{"compound": "tetragonal AgBSe2", "space_group": "No. 122", "method": "DFT (r2SCAN)", "average volume of silver atoms by Bader partitioning [Å3]": 20.6, "average volume of boron atoms by Bader partitioning [Å3]": 7.1, "average volume of selenium atoms by Bader partitioning [Å3]": 24.4}